Calculated properties

Crystal  Symmetry  Case  Functional  Remark  Result  lab value
AlIn2ScO6  R3  -  r²SCAN  signs depend on the cell's orientation  electro-optical coefficient r33 -3.62 pm/V; electro-optical coefficient r13 -1.85 pm/V; electro-optical coefficient r11 1.26 pm/V; electro-optical coefficient r51 0.06 pm/V; electro-optical coefficient r41 -0.03 pm/V; electro-optical coefficient r22 0.02 pm/V  -
Mn3Ti3Ge2Si  P-62m  -  r²SCAN  metallic, and in good metals electrons carry most of the heat  ratio of bulk modulus to shear modulus 1.43; longitudinal elastic wave velocity (vl) 6.21 km/s; sound velocity vT (shear mode) 3.73 km/s; Debye-averaged speed of sound 4.13 km/s; Debye temperature TD 500 K; κph,min 1.3 W/m-K  -
NiLa3Si3  Imm2  -  r²SCAN  -  C11 118 GPa; C12 46.4 GPa; C13 50.1 GPa; C22 122 GPa; C23 44.1 GPa; C33 110 GPa  -
In2Ir4CaGe4  I-42m  -  r²SCAN  -  density of states at the Fermi energy including spin-orbit interaction 0.01 per eV per atom  -
Gd3GaO  Pm-3m  -  r²SCAN  -  volume per atom 21.5 Å3/atom  -
Ba3B2S6  C2/m  -  r²SCAN + spin-orbit coupling  -  valence-band spin splitting 0.00 meV; k-linear spin-splitting coefficient of the valence band 0.00 eV Å; spin-splitting energy ΔE (CB) 0.00 meV; SOC-induced spin-splitting parameter α (conduction band) 0.00 eV Å  -
Sc6RuGa2  P-62m  -  r²SCAN  -  L* 71; colour parameter a* 6; CIE 1976 b* coordinate -1; C* (CIELAB color) 6  -
Al2AuPtZr2  P-6m2  -  r²SCAN  -  C11 271 GPa; C12 108 GPa; C13 108 GPa; C33 161 GPa; C44 65.4 GPa  -
In3TiSc4  I4/mmm  -  r²SCAN  -  shear modulus 36.3 GPa; Young modulus 93.7 GPa; ν 0.29; theoretical density 5.38 g/cm^3; B 74.9 GPa; A^U 3.8  -
Fe3Tl2S4  Ibam  (101) face, terminated by S over S  r²SCAN  -  Δz of surface S (positive away from the slab center) 0.10 Å  -
AlNiTlF6  P312  (0001) plane strained biaxially by +3.6%  MACE-MPA-0 (machine-learned potential)  -  volume per atom 16.9 Å3/atom  -
Zr2MnLaN4  Cmcm  -  r²SCAN  -  La 5d electron count per atom (filled states) 1.5; occupied La 5d band center relative to the Fermi level -4.14 eV; La 4f electron count per atom (filled states) 0.3; occupied La 4f band center relative to the Fermi level -2.80 eV; Mn 3d electron count per atom (filled states) 5.3; occupied Mn 3d band center relative to the Fermi level -3.43 eV  -
scandium sesquitelluride  C2/c  -  r²SCAN+rVV10  -  incompressibility 44 GPa  -
ZnOHCl  P6_3mc  (20-21) face  r²SCAN+rVV10  -  surface formation energy 0.41 J m⁻²  -
AlAcBaSe4  P2_1/m  -  r²SCAN+rVV10  -  computed direct band gap with SOC 2.06 eV  -
HfSrSi3O9  P-6c2  -  HSE06  -  high-frequency dielectric constant 2.70; refractive index n 1.64; birefringence 0.011; reflectivity below the band gap 0.059; electronic contribution to the polarizability 16.4 Å³ per formula unit  -
NiGa2P3  Cm  -  SCAN  -  E_f -0.24 eV per atom  -
EuAu2Ge2  I4/mmm  -  r²SCAN  -  C11 130 GPa; C12 35.2 GPa; C13 75.2 GPa; C33 134 GPa; C44 33.7 GPa; C66 10.9 GPa  -
PbSn2GeSe2Te2  Pm  (001)-plane biaxial strain: +1.6%, cell clamped out of plane  rVV10  -  min. optical phonon freq. at Γ (imag. as negative) 17.26 cm^-1  -
disilver sulfate  I-42m  -  r²SCAN  -  shear modulus 10.9 GPa; Young modulus 30.5 GPa; ν 0.39; theoretical density 4.90 g/cm^3; B 35.2 GPa; A^U 2.6  Ag2SO4 (α): density = 5.45 g/cm³ (302.4 K)
zinc fluorogermanate  P-31c  -  r²SCAN  -  EFG Vzz (Zn) -1.38 ×10²¹ V/m²; zinc electric field gradient (EFG) asymmetry parameter 0.00; absolute value of the nuclear quadrupole coupling constant of zinc 4.06 MHz; Zn NQR frequency ν_NQR (highest line) 1.22 MHz; EFG Vzz (Ge) -0.54 ×10²¹ V/m²; germanium electric field gradient (EFG) asymmetry parameter 0.00  -
InZnIr2  Fm-3m  -  r²SCAN  -  real relative permittivity (n² − k²) at 633 nm 1.1; dielectric loss factor ε″ at 633 nm wavelength 15  -
BiAuCs2  Cmcm  -  r²SCAN  -  magnetic moment 0.00 μB/atom  -
In2Au  Fm-3m  -  r²SCAN  -  mean Au Bader volume 26.5 Å³; mean In Bader volume 22.2 Å³  -